Simulation summary

crystal, space group, theory, remark, result
RbVF₃, #166, r²SCAN+rVV10, -, "volume of the unit cell (hexagonal axes, Z = 9) 679.0 Å³; volume per atom 15.09 Å³"
ZrO2, P42/nmc, rigid-ion Morse (force field), doubtful: this method may have relaxed the cell to another structure than the given one, volume of the conventional unit cell 66.05 Å³; number of atoms in the cell 6
cubic zinc selenide, -, RPBE, -, volume of the unit cell 195.9 Å³; number of atoms in the cell 8
YNi₂P₂, #139, PBEsol, -, unit cell volume 136.4 Å³; number of formula units Z 2
PbRuO₃, #221, PBE, -, conventional cell volume 63.31 Å³; number of atoms in the cell 5; volume per atom 12.66 Å³
C₅H₉NO₆S, #2, r²SCAN+rVV10, -, unit cell volume 410.5 Å³; number of atoms in the cell 44; volume per atom 9.330 Å³
hexagonal close-packed molybdenum, -, EAM (force field), doubtful: it relaxed to a cell whose proportions differ from the given one's by over 8%, unit cell volume (2 atoms) 34.95 Å³; volume per atom 17.47 Å³
BaRh₃Ga₂, #191, r2SCAN, -, unit cell volume (Z = 1) 109.8 Å³
NbTi3C2Si2, Pmm2, optB88-vdW, -, volume of the conventional unit cell 112.5 Å³; number of atoms in the cell 8
B2 AuMg, Pm-3m, SevenNet-l3i5 (machine-learned potential), -, volume of the conventional unit cell (2 atoms) 36.21 Å³
Sb10Se3, R-3m, vdW-DF-C09, -, cell volume V (hexagonal axes) 1149 Å³; number of atoms in the cell 39; volume per atom 29.45 Å³
Mn₂FeIn, #123, r2SCAN, doubtful: it relaxed to a cell whose proportions differ from the given one's by over 8%, unit cell volume 63.08 Å³; number of formula units Z 1
wurtzite cadmium selenide, #186, PBE+D3(BJ), -, cell volume V 116.1 Å³; number of atoms in the cell 4
Mg₃ZnO₄, #221, r²SCAN+rVV10, -, unit cell volume 74.80 Å³; number of atoms in the cell 8; volume per atom 9.350 Å³
Cu₃PSe₂S₂, #31, r²SCAN+rVV10, -, unit cell volume 295.2 Å³; number of formula units Z 2
PuGa₃, #221, PBEsol, -, unit-cell volume (4 atoms) 73.73 Å³
Bi₂Se₂Te, #160, GFN1-xTB (tight binding), -, "unit cell volume (hexagonal axes, Z = 3) 406.9 Å³; volume per atom 27.12 Å³"
AgAlSe₂O₈, #12, MACE-MPA-0 (machine-learned potential), -, unit cell volume (Z = 2) 351.6 Å³; volume per atom 14.65 Å³
Cs₂TmNpSe₄, #10, r²SCAN+rVV10, -, volume of the conventional unit cell 259.6 Å³; number of formula units Z 1
barium hydride fluoride (BaHF), #216, LDA, -, cell volume V (12 atoms) 227.2 Å³
Ge₃Si₃N₈, #6, r2SCAN, -, unit cell volume 158.8 Å³; number of formula units Z 1
TiAg, #123, PET-OMat-S (machine-learned potential), -, conventional cell volume 34.42 Å³; number of formula units Z 1
BaIrPdO₆, #149, PBEsol, -, cell volume V (Z = 1) 134.0 Å³; volume per atom 14.89 Å³
Pr₂Rh₅B₄, #69, r2SCAN, -, unit cell volume 620.0 Å³; number of formula units Z 4; volume per atom 14.09 Å³